Simulation summary

crystal  space group  case  theory  walk-off angle along the optimal phase-matching direction at 1550 nm [°]  optical anisotropy Δn (1550 nm)  short-wavelength phase-matching limit of the SHG output [nm]
ZnAu$_2$Br$_4$  Ima2  wavelength: 1550  crystal optics for second-harmonic generation (r²SCAN+rVV10's bands, shifted to HSE06's gap)  7.3  0.241  365